DFT results

formula & space group & functional & result \\
\hline
1T-tin diselenide & - & r2SCAN & unit cell volume 83.37 Å³; number of atoms in the cell 3 \\
monoclinic VMoReSe5Te & Cm, no. 8 & rev-vdW-DF2 & unit cell volume (18 atoms) 380.9 Å³; volume per atom 21.16 Å³ \\
tetragonal TiTaSi2As2 & P4mm, no. 99 & HISS & unit cell volume (6 atoms) 92.87 Å³ \\
rhombohedral TaInFe2O6 & R3, no. 146 & PBEsol & unit cell volume (hexagonal axes, Z = 3) 336.1 Å³ \\